Crystal & Symmetry & Method & Result & experiment \\
\hline
NiPd3Sn2 & Ibam & r2SCAN & energy above hull (E_hull) 61 meV atom⁻¹; cohesive energy of the solid 4.29 eV/atom; N(EF) 0.21 per eV per atom; unrenormalized Sommerfeld coefficient γ0 3.00 mJ/(mol K²); density 10.16 g cm⁻³; energy of formation including the spin-orbit interaction -0.375 eV/atom & - \\
NbRh₃ & P6₃/mmc & r2SCAN & energy above hull (E_hull) 15 meV atom⁻¹; cohesive energy of the solid 6.25 eV/atom; N(EF) 0.60 per eV per atom; unrenormalized Sommerfeld coefficient γ0 5.68 mJ/(mol K²); density 11.54 g cm⁻³ & - \\
PdAu₂Ga₈ & C2/m & r2SCAN & energy above hull (E_hull) 93 meV atom⁻¹; cohesive energy of the solid 3.22 eV/atom; N(EF) 0.31 per eV per atom; unrenormalized Sommerfeld coefficient γ0 8.1 mJ/(mol K²); density 9.01 g cm⁻³; energy of formation including the spin-orbit interaction -0.165 eV/atom & - \\
LaAu₂InSi & P4/nmm & r2SCAN & energy above hull (E_hull) 0.0 meV atom⁻¹; cohesive energy of the solid 4.31 eV/atom; N(EF) 0.35 per eV per atom; unrenormalized Sommerfeld coefficient γ0 4.10 mJ/(mol K²); density 10.37 g cm⁻³; energy of formation including the spin-orbit interaction -0.772 eV/atom & - \\
Zr₆AsSe₂ & Pnnm & r2SCAN & energy above hull (E_hull) 0.0 meV atom⁻¹; cohesive energy of the solid 5.75 eV/atom; N(EF) 0.71 per eV per atom; unrenormalized Sommerfeld coefficient γ0 15.03 mJ/(mol K²); density 7.09 g cm⁻³ & - \\
Ta₂WSi₂ & P4/mbm & r2SCAN & energy above hull (E_hull) 64 meV atom⁻¹; cohesive energy of the solid 7.10 eV/atom; N(EF) 0.47 per eV per atom; unrenormalized Sommerfeld coefficient γ0 5.60 mJ/(mol K²); density 13.19 g cm⁻³; energy of formation including the spin-orbit interaction -0.448 eV/atom & - \\
Ba2PtSb3 & Fmmm & r2SCAN+rVV10 & energy above hull (E_hull) 101 meV atom⁻¹; cohesive energy of the solid 4.10 eV/atom; N(EF) 0.45 per eV per atom; unrenormalized Sommerfeld coefficient γ0 6.42 mJ/(mol K²); density 7.08 g cm⁻³; energy of formation including the spin-orbit interaction -0.926 eV/atom & - \\
La₄Ag₂S & C2/m & r2SCAN & energy above hull (E_hull) 45 meV atom⁻¹; cohesive energy of the solid 4.29 eV/atom; N(EF) 0.82 per eV per atom; unrenormalized Sommerfeld coefficient γ0 13.44 mJ/(mol K²); density 6.31 g cm⁻³ & - \\
TiV & Pm & r2SCAN & energy above hull (E_hull) 34 meV atom⁻¹; cohesive energy of the solid 4.66 eV/atom; N(EF) 0.92 per eV per atom; unrenormalized Sommerfeld coefficient γ0 4.36 mJ/(mol K²); density 5.15 g cm⁻³ & V0.5Ti0.5 (alloy, bcc, Im-3m): Sommerfeld coefficient 10.8 mJ/(mol K²) (normal state) \\
Cu3Ag2Al8 & Cmmm & r2SCAN & energy above hull (E_hull) 68 meV atom⁻¹; cohesive energy of the solid 3.64 eV/atom; N(EF) 0.22 per eV per atom; unrenormalized Sommerfeld coefficient γ0 6.6 mJ/(mol K²); density 4.94 g cm⁻³ & - \\
SrLa₈Ir₄ & C2/m & r2SCAN & energy above hull (E_hull) 5 meV atom⁻¹; cohesive energy of the solid 5.38 eV/atom; N(EF) 0.81 per eV per atom; unrenormalized Sommerfeld coefficient γ0 25.0 mJ/(mol K²); density 7.00 g cm⁻³; energy of formation including the spin-orbit interaction -0.601 eV/atom & - \\
CaAuIn3 & P21/m & r2SCAN & energy above hull (E_hull) 61 meV atom⁻¹; cohesive energy of the solid 3.01 eV/atom; N(EF) 0.33 per eV per atom; unrenormalized Sommerfeld coefficient γ0 3.90 mJ/(mol K²); density 7.64 g cm⁻³; energy of formation including the spin-orbit interaction -0.476 eV/atom & - \\
LaRhAl11 & C2/m & r2SCAN & energy above hull (E_hull) 35 meV atom⁻¹; cohesive energy of the solid 4.10 eV/atom; N(EF) 0.37 per eV per atom; unrenormalized Sommerfeld coefficient γ0 11.3 mJ/(mol K²); density 4.01 g cm⁻³ & - \\
Ba₂Pt₄In₃Bi & P4̄m2 & r2SCAN & energy above hull (E_hull) 36 meV atom⁻¹; cohesive energy of the solid 4.40 eV/atom; N(EF) 0.36 per eV per atom; unrenormalized Sommerfeld coefficient γ0 8.6 mJ/(mol K²); density 10.69 g cm⁻³; energy of formation including the spin-orbit interaction -0.721 eV/atom & - \\
La₃Co₄Si₄ & I4̄3m & r2SCAN & energy above hull (E_hull) 45 meV atom⁻¹; cohesive energy of the solid 5.09 eV/atom; N(EF) 0.42 per eV per atom; unrenormalized Sommerfeld coefficient γ0 10.9 mJ/(mol K²); density 6.50 g cm⁻³ & - \\
Sc₅Mg₄ & I4/mmm & r2SCAN & energy above hull (E_hull) 46 meV atom⁻¹; cohesive energy of the solid 2.99 eV/atom; N(EF) 0.92 per eV per atom; unrenormalized Sommerfeld coefficient γ0 19.62 mJ/(mol K²); density 2.48 g cm⁻³ & - \\